| compound | symmetry | case | functional | result |
|---|---|---|---|---|
| AlInS2 | C2/m | temp. 300 K | r2SCAN+rVV10 | κph 2.2 W/(m K); κL (isotopically pure) 2.2 W/(m K); κL at 100 nm grain size 1.8 W/(m K); thermal diffusivity of the lattice 1.5 mm²/s; volumetric specific heat at constant volume 1.47 MJ/(m³ K); heat-capacity-weighted phonon–phonon linewidth in per cent of frequency 4.5 |
| CoHfPdZn | F-43m | - | r2SCAN with spin–orbit coupling | orbital magnetic moment of cobalt with spins along the a axis 0.065 μB; orbital magnetic moment of palladium with spins along the a axis 0.015 μB; orbital moment μL of Co for b-axis magnetisation 0.062 μB; orbital moment μL of Pd for b-axis magnetisation 0.001 μB |